First-principles data

MACE-MPA-0 (machine-learned potential) predicts that LuAgSi [P-62m] has a unit-cell volume of 172.6 Å³ and a number of formula units Z of 3. r2SCAN+rVV10 gives K1 Si1 Te2 [P-421c] a unit-cell volume of 1174 Å³, a number of atoms in the cell of 32 and a volume per atom of 36.70 Å³. r2SCAN meta-GGA gives B1 C2 N1 [R3m] a unit-cell volume (hexagonal axes, 12 atoms) of 69.84 Å³. DFT (PBEsol) predicts that As3 Bi4 Hf4 Sb1 [I4mm] has a unit-cell volume of 570.9 Å³ and a number of formula units Z of 2. PBE0 predicts that CrB-type PrNi has a unit-cell volume (8 atoms) of 178.8 Å³ and a volume per atom of 22.35 Å³. r2SCAN meta-GGA predicts that Cu1 Ge1 La1 [P-6m2] has a unit-cell volume of 66.12 Å³ and a number of formula units Z of 1. r2SCAN meta-GGA predicts that Al1 N3 Si1 Sr1 [P21] has a unit-cell volume of 146.4 Å³ and a number of atoms in the cell of 12. PET-OMat-S (machine-learned potential) gives Co1 La2 O6 Ti1 [P4/mmm] a unit-cell volume of 121.2 Å³ and a number of atoms in the cell of 10.